Simulation summary

Crystal; Space group; Functional; Electron density-of-states effective mass [mₑ]; Effective density of states at the conduction band edge at 300 K [cm⁻³]; CB1–CB2 separation [eV]; Hole mass [mₑ]; Density of states effective mass of holes [mₑ]; Valence band effective density of states Nv at 300 K [cm⁻³]
rhombohedral calcium nitride fluoride; No. 160; r2SCAN; 0.44; 7.4e+18; 2.33; 7.3; 39; 6e+21